First-principles data

When MnW3 in Fm-3m is calculated with SevenNet-0 (machine-learned potential), the cell volume V (Z = 4) is 246.0 Å³.
We ran r2SCAN meta-GGA on TaGe in F-43m, No. 216 and found that its unit cell volume is 196.8 Å³ and its number of formula units Z is 4.
We ran r2SCAN meta-GGA on VFeAu4 in Cmmm (remark: doubtful) and found that its unit cell volume (12 atoms) is 197.2 Å³.
We ran HSE06 hybrid DFT on Al4Ti5Y in P4/mmm, No. 123 and found that its conventional cell volume (10 atoms) is 174.3 Å³ and its volume per atom is 17.43 Å³.
We ran r2SCAN+rVV10 on CaGeP2S6 in P21/c, No. 14 and found that its unit cell volume (40 atoms) is 864.0 Å³.
We ran DFT (PBEsol) on CoFeCuGe2 in Pmma, No. 51 and found that its unit cell volume (Z = 2) is 124.3 Å³ and its volume per atom is 12.43 Å³.
We ran DFT (PBE) on In2Al3As5 in R3m and found that its volume of the unit cell (hexagonal axes, 30 atoms) is 782.2 Å³ and its volume per atom is 26.07 Å³.
When IrNaS2 in P-3m1, No. 164 is calculated with MACE-MPA-0+D3(BJ) (machine-learned potential), the unit cell volume is 70.32 Å³, the number of atoms in the cell is 4 and the volume per atom is 17.58 Å³.
We ran r2SCAN meta-GGA on Sn2Ga6Cu3Ca3Si in C2, No. 5 and found that its unit cell volume is 587.0 Å³ and its number of formula units Z is 2.
When TaNb2HfC3 in R3m is calculated with DFT (PBE), the unit cell volume (hexagonal axes) is 270.4 Å³, the number of atoms in the cell is 21 and the volume per atom is 12.88 Å³.
We ran DFT (PBEsol) on Mn8B3C in P422, No. 89 and found that its conventional cell volume (Z = 1) is 100.8 Å³.
We ran DFT (PBEsol) on W5Mn2 in C2/m, No. 12 and found that its volume of the conventional unit cell (14 atoms) is 201.7 Å³.
When Al5P4Sb in I-4, No. 82 is calculated with PET-OMat-S (machine-learned potential), the unit cell volume is 448.4 Å³, the number of formula units Z is 2 and the volume per atom is 22.42 Å³.
When Cu5Li9Si5 in I-4, No. 82 is calculated with r2SCAN meta-GGA, the cell volume V (38 atoms) is 477.3 Å³ and the volume per atom is 12.56 Å³.
When NbZrCN in P4/mmm is calculated with AM05, the unit cell volume is 45.63 Å³ and the number of atoms in the cell is 4.
When Al15YN16 in Pmm2, No. 25 is calculated with r2SCAN meta-GGA, the conventional cell volume (Z = 1) is 347.2 Å³.
When PbSe6Br2 in C2/m, No. 12 is calculated with r2SCAN+rVV10, the unit cell volume (Z = 2) is 549.2 Å³ and the volume per atom is 30.51 Å³.
When LaMoO4 in C2/c is calculated with r2SCANh, the volume of the unit cell is 328.3 Å³, the number of formula units Z is 4 and the volume per atom is 13.68 Å³.
When GeSi2 in P3m1, No. 156 is calculated with CHGNet 0.3.0 (machine-learned potential), the unit cell volume (Z = 2) is 128.7 Å³.
We ran DFT (PBEsol) on AgZn2F5 in Cmcm, No. 63 and found that its unit cell volume (32 atoms) is 414.1 Å³.
We ran PET-MAD-S 1.6 (machine-learned potential) on NaLuSSe in I41md, No. 109 and found that its unit cell volume (16 atoms) is 358.5 Å³.
When Ca2Cs2AsSb in P4mm, No. 99 is calculated with r2SCAN meta-GGA, the unit-cell volume is 243.1 Å³ and the number of formula units Z is 1.
We ran DFT (PBEsol) on AlIrRuZr in F-43m, No. 216 and found that its conventional cell volume (16 atoms) is 244.4 Å³ and its volume per atom is 15.27 Å³.
We ran MS-PBEl on Ir2LaB2C in I4/mmm, No. 139 and found that its unit cell volume is 156.3 Å³ and its number of atoms in the cell is 12.
We ran r2SCAN+rVV10 on GaHf4C2 in Cmcm, No. 63 and found that its unit cell volume (Z = 4) is 436.5 Å³ and its volume per atom is 15.59 Å³.
We ran DFT (PBEsol) on MgCd4S3Te2 in Cm, No. 8 and found that its volume of the unit cell is 558.6 Å³, its number of atoms in the cell is 20 and its volume per atom is 27.93 Å³.
When Rh3MnHf4 in P4/mmm, No. 123 is calculated with r2SCAN meta-GGA, the cell volume V is 134.2 Å³ and the number of atoms in the cell is 8.
We ran r2SCAN meta-GGA on VZr2SrN5 in P21/m, No. 11 and found that its unit cell volume (18 atoms) is 225.0 Å³.
We ran DFT (PBEsol) on RhCu2Al3 in P-3m1 and found that its cell volume V is 77.91 Å³ and its number of formula units Z is 1.
We ran r2SCAN+rVV10 on AlInSe3 in Cmc21, No. 36 and found that its cell volume is 513.8 Å³, its number of formula units Z is 4 and its volume per atom is 25.69 Å³.
When Tc2Pb5O12 in C2/c, No. 15 is calculated with r2SCAN meta-GGA, the unit cell volume (Z = 4) is 1550 Å³.
We ran MACE-MPA-0+D3(BJ) (machine-learned potential) on AlScYN3 in Imm2, No. 44 and found that its volume of the unit cell (Z = 2) is 137.0 Å³ and its volume per atom is 11.42 Å³.